Calculated properties

We ran SevenNet-l3i5+D3(BJ) (machine-learned potential) on SnSe2 [C2221] and found that its unit cell volume (Z = 8) is 820.7 Å³.
We ran r2SCAN meta-GGA on Cd2Nb2O7 [C2/m] and found that its unit cell volume (22 atoms) is 340.7 Å³.
When V2SeS [P-6m2] is calculated with PET-OMat-S (machine-learned potential), the conventional cell volume (4 atoms) is 57.99 Å³.
When Li3PbSb3Te7 [R3] is calculated with r2SCAN+rVV10, the volume of the unit cell (hexagonal axes) is 1224 Å³ and the number of atoms in the cell is 42.
We ran r2SCAN+U on Ru2FeCuO6 [C2/m] and found that its unit-cell volume (40 atoms) is 446.4 Å³.
We ran r2SCAN+U on Ca3YMn3O15B4 [Pm] and found that its cell volume is 574.1 Å³ and its number of formula units Z is 2.
When SnGe7O8 [Cm] is calculated with r2SCAN+rVV10, the cell volume (32 atoms) is 505.7 Å³.
When TiSiO4 [F-43m] is calculated with r2SCAN meta-GGA, the cell volume (24 atoms) is 491.1 Å³.